Simulation summary

formula & symmetry & system & functional & remark & result \\
\hline
Zr₆RhZn₅ & Immm & - & r2SCAN & metallic, and in good metals electrons carry most of the heat & Pugh ratio (K/G) 3.04; longitudinal speed of sound 4.87 km/s; transverse sound velocity 2.33 km/s; mean sound velocity vm 2.62 km/s; θD 296 K; κL,min 0.76 W/(m·K) \\
RbTl₂UCl₈ & P2/m & - & r2SCAN+rVV10 & - & energy above the convex hull 73 meV/atom; crystal binding energy relative to isolated atoms 3.60 eV/atom; calculated density 4.29 g/cm³; ΔEf with SOC -1.749 eV/atom \\
CaPdIO6 & P-31c & - & HSE06 & - & calculated lowest direct bandgap 2.18 eV \\
Fe₂ZrI₈ & C2/m & - & r2SCAN+U+rVV10 & - & 3d-projected electron count per Fe site in the occupied bands 6.3; centre of gravity of the occupied Fe 3d states with respect to the top of the valence band -4.29 eV; 4d-projected electron count per Zr site in the occupied bands 2.7; 5p-projected electron count per I site in the occupied bands 5.3; centre of gravity of the occupied I 5p states with respect to the top of the valence band -1.75 eV \\
Zr₅RuRh₄ & P4/mmm & - & r2SCAN & - & E_f -0.78 eV/atom \\
cubic BeSe(110) grown on InSe(0001) [P6₃/mmc] & - & - & r2SCAN+rVV10 with HSE06 band edges & - & valence-band offset (BeSe minus InSe) -0.57 eV; conduction-band offset (BeSe minus InSe) 1.64 eV \\
cubic Laves phase HfFe₂(311) slab & - & - & r2SCAN & on (311), with the saddle 0.87 eV below the gas & r2SCAN H₂O(g) dissociative chemisorption barrier 0.00 eV \\
KP₅ & Pmc2₁ & - & r2SCAN+rVV10 & - & mean Bader charge on potassium atoms 0.81 e; mean Bader charge on phosphorus atoms -0.16 e \\
FeZnAl & Fmm2 & - & EV93 & - & magnetic moment 0.45 μB/atom \\
Y₂Au₃Ga & Pmm2 & - & r2SCAN & - & Vzz(Ga) 12.2 ×10²¹ V/m²; (Vxx − Vyy)/Vzz at the Ga site 0.13; absolute value of eQV_zz/h at the gallium nucleus 50.2 MHz; position of the highest-frequency peak in the gallium NQR spectrum 25.2 MHz \\
MnNi₂PdPt & P2₁/m & - & r2SCAN & - & absolute value of eQV_zz/h at the palladium nucleus 6.99 MHz; position of the highest-frequency peak in the palladium NQR spectrum 2.03 MHz \\
PrZnSbO & P4/nmm & - & r2SCAN & - & average atomic basin volume of praseodymium from Bader analysis 19.4 Å³; average atomic basin volume of zinc from Bader analysis 15.8 Å³; average atomic basin volume of antimony from Bader analysis 35.4 Å³; average atomic basin volume of oxygen from Bader analysis 14.0 Å³ \\
Ag₂Pt₃Se₈ & C2/m & - & r2SCAN & - & calculated SOC-corrected band gap 0.00 eV \\
MgHgTe2 & I-42d & (110) surface, 6.8 Å film & N12 & - & CBM depth below vacuum 3.50 eV \\
BiCoO₃ (bismuth cobaltate) & Pnma & - & r2SCAN+U & - & Pugh ratio (K/G) 2.39; longitudinal speed of sound 5.36 km/s; transverse sound velocity 2.78 km/s; mean sound velocity vm 3.11 km/s; θD 407 K; κL,min 1.2 W/(m·K) \\
a-SnGeTe (atomic ratio Sn:Ge:Te = 15:19:66) & - & - & r2SCAN+rVV10 & a learned potential made the glass & mass density (ρ) 5.713 g/cm³; Young modulus 23.675 GPa; mean coordination number (MCN) 2.810; mean bond length 2.818 angstrom; formation energy -0.013 eV/atom \\
Ti₂VC₂Si & P6₃mc & - & PET-OMAD-S (machine-learned potential) & - & minimum optical phonon frequency ω_min at the Γ point (imaginary modes negative) 101.2 1/cm \\
FrNbCl6 & C2/c & - & HSE06 & - & calculated electronic band gap 3.41 eV \\
Ag₆BiCl₁₂ & R-3 & - & r2SCAN+rVV10 & - & Ag atomic magnetic moment μ(Ag) 0.06 Bohr magnetons \\
Sc₂NiAs & Amm2 & -3% biaxial (001) strain at constant perpendicular cell length & SCAN+rVV10 & - & DOS near EF (about ±0.2 eV) 0.522 states/eV per atom; Fermi-surface average of vF 3.140 10⁵ m/s; strain energy 32.50 meV/atom; ⟨σ∥⟩ (tension positive) -9.353 GPa \\
TiHf2B6 & P6/mmm & - & r2SCAN & - & intrinsic resistivity at 300 K 6.0 μΩ-cm \\
CoCrO₄·H₂O & C2/c & - & r2SCAN+U & - & E_f -1.43 eV/atom \\
Zr₇Al₆C₁₁ & R-3m & - & r2SCAN & - & E_f -0.72 eV/atom \\
Sr2AlTe4 & P21/m & - & r2SCAN+rVV10 & - & mean Bader charge on strontium atoms 1.50 e; mean Bader charge on aluminum atoms 1.98 e; mean Bader charge on tellurium atoms -1.24 e \\